Simulation summary

At the HSEsol level, ScCr2Ge2 (I4/mmm, #139) (-1.5% biaxial strain in the (001) plane, other dimensions held) shows a near-Fermi-level density of states (DOS, window half-width ≈ 0.2 eV) of 0.253 states/eV per atom, a maximum spin magnetic moment on a single atom of 3.404 Bohr magnetons, a strain energy of 5.297 meV per atom and an avg. in-plane stress (+ = tension) of -3.518 GPa. At the r2SCAN+rVV10 level, LiBa2AlS4 (P2_1/m, #11) (at 300 K) shows a cubic anharmonic force as a percentage of the harmonic force at classical thermal displacements of 19, a four-phonon share of heat-carrying phonon scattering in per cent of 22 and a tunnelling contribution as a percentage of thermal conductivity of 13. According to r2SCAN with HSE06 band edges, C replacing As in cubic AlAs (in the growth that favours it most) has a formation energy in the 0 charge state with the Fermi level at the valence band maximum of 2.09 eV and a formation energy in the -1 charge state with the Fermi level at the valence band maximum of 2.19 eV. According to PET-OMat-S (machine-learned potential), CrNiSn (F-43m) (remark: not the ground state) has a lowest optical phonon frequency at Γ (imaginary shown as negative) of 180.1 1/cm. At the SevenNet-0 (machine-learned potential) level, V5Ta (P-62m) shows an elastic stiffness constant C11 of 165.7 GPa, an elastic stiffness constant C12 of 230.6 GPa, an elastic stiffness constant C13 of 162.4 GPa, an elastic stiffness constant C33 of 201.0 GPa and an elastic stiffness constant C44 of 8.70 GPa. At the rVV10 level, CHN5O3 (Cc) (-2.4% uniaxial strain along [001], other dimensions held) (remark: doubtful) shows a harmonic mean of the directional hole effective masses of 4.346 m₀. At the r2SCAN+rVV10 level, Ba4Nd2Cd3Se10 (Cmc21) (remark: 4f levels left out) shows an E_above_hull of 6 meV per atom and a calculated density of 5.76 g/cm^3. According to r2SCAN+rVV10, BaSr3Sb2O (I4mm) (at 300 K) has a frequency ω at which the normalized cumulative κ_L of 100 nm grains reaches 50% of 56 1/cm and a frequency ω at which the normalized cumulative κ_L of 100 nm grains reaches 90% of 154 1/cm. According to a dielectric-dependent hybrid + SOC, PbHfO3/La0.5Bi0.5Al0.25Lu0.75O3 on PbHfO3(001) has a calculated bandgap of PbHfO3 of 3.484 eV and a calculated bandgap of La0.5Bi0.5Al0.25Lu0.75O3 of 4.109 eV. At the r2SCAN+U+rVV10 level, CsTl2CuCl5 (I422, #97) shows a 5p orbital population per Cs atom (occupied states) of 6.0, a centroid of the occupied Cs 5p PDOS (E_VBM = 0) of -6.56 eV, a 6s orbital population per Tl atom (occupied states) of 1.9, a centroid of the occupied Tl 6s PDOS (E_VBM = 0) of -3.07 eV, a 6p orbital population per Tl atom (occupied states) of 0.8 and a 3d orbital population per Cu atom (occupied states) of 9.3. According to DFT-r2SCAN, ordered Hf0.875Zr0.125O2 (P-1, #2) has an rms displacement u_rms of O along [100] at T = 298 K of 0.067 angstrom, a u_rms(O) along b at 298 K of 0.067 angstrom and an rms thermal displacement of O atoms parallel to c at 298 K of 0.074 angstrom. At the DFT-HSE06 level, Sr2Sc2O5 (P4/mmm, #123) shows a calculated energy gap of 3.5 eV. At the DFT-r2SCAN level, Y3Mn2Ni7 (R-3m, #166) shows an E_form of -0.3 eV atom⁻¹. According to DFT (LDA), LaHfPO6 (P312, #149) has a harmonic mean of the directional hole effective masses of 1.183 m₀. At the DFT-r2SCAN level, LaNiAgSn2 (P4/nmm, #129) shows an E_form of -0.6 eV atom⁻¹. According to DFT-r2SCAN, Ta5V (Cmmm, #65) (+2.25% biaxial strain in the (010) plane) has an atomic volume of 18 Å^3/atom. According to DFT-HSE06, Cr3Sn4Sb3O20 (Cmm2, #35) has a calculated energy gap of 3.2 eV. At the r2SCAN+rVV10 level, La3P2 (R-3m) shows an exfoliation energy normalised by in-plane area of 76.1 meV/Å², an E_exf per atom of 236 meV per atom, a single-layer electronic density of states at the Fermi energy of 1.07 per eV per atom, a work function W of the 2D sheet of 3.49 eV and a layer height h from lowest to highest nucleus of 6.68 angstrom. At the DFT-r2SCAN level, YFe4Al (F-43m, #216) shows an unscreened intraband plasma energy of 3.39 eV, a lowest plasmon frequency of 15.30 eV, a −ε′/ε″ (633 nm) of 0.04, a fraction of incident sunlight absorbed by an opaque specimen of 39 %, a daylight transmittance of a 10 nm film of 25 % and an avg. Im ε_inter for λ from 800 to 2500 nm of 53. At the TASK level, VPd7 (I4/mmm, #139) shows a near-Fermi-level density of states (DOS, window half-width ≈ 0.2 eV) of 0.839 states/eV per atom. At the r2SCAN+rVV10 level, K3YU2Te6 (C2/m, #12) shows a calculated minimum direct energy gap of 0.36 eV. At the DFT-r2SCAN level, CuAgZn4 (P4/mmm) shows a spectral width of the indefinite-permittivity range of 0.00 eV and an avg. Im ε_inter for λ from 800 to 2500 nm of 15. At the r2SCAN with HSE06 band edges level, N replacing O in Cs3Y(PO4)2 (P2_1, #4) (site 2a at 0.48 0.8 0.21, in the growth that favours it most) shows a formation energy with the Fermi level at midgap of 1.78 eV. At the AMSET without the carriers' screening of phonons (r2SCAN's bands fitted to HSE06's, with spin-orbit coupling) level, Mg3HgSe4 (P-43m) shows an electron mobility at 900 K (AMSET) of 36 cm²/(V s), a maximum n-type power factor at 900 K (AMSET) of 3.4 μW/(cm K²), a S (AMSET, n_e = 10¹⁹ cm⁻³, T = 900 K) of -229 uV/K, a peak n-type ZT at 900 K with an assumed lattice thermal conductivity of 0.24, an AMSET-calculated n-type mobility at 900 K along the axis with the second-highest mobility of 36 cm²/(V s) and a 1/τ_POP (electrons, pure crystal, 900 K) of 234.5 per ps.